Calculated properties

Sr2MgFeO6 [Fm-3m]
functional: r2SCAN meta-GGA
molecular-field ordering temperature: 171 K
Curie–Weiss temperature: 171 K
bandwidth of spin-wave excitations: 26 meV